First-principles data

Compound & Symmetry & Theory & ρλ figure of merit along the worst transport axis [×10⁻¹⁶ Ω m²] \\
\hline
Y$_2$IrAl$_8$ & P4/mmm & DFT (r2SCAN) & 32.1 \\
Zr$_3$Pt$_5$ & P4/mmm & DFT (r2SCAN) & 27.2 \\
Ag5Au4Sn & P-1 & DFT (r2SCAN) & 15.1 \\
Hf$_4$W$_2$C$_3$P$_3$ & C2/c & DFT (r2SCAN) & 33.9 \\